DFT results

compound, symmetry, theory, bare conduction-electron plasma energy Ep [eV], lowest principal unscreened plasma frequency [eV], lowest bulk plasmon energy [eV], solar absorptivity of the opaque material [%], luminous transmittance T_lum for a 10 nm thin film [%], bandwidth of hyperbolic dispersion [eV]
Ta2NiGe, P-1, r2SCAN, 2.72, 2.52, 20.31, 45, 23, 0.00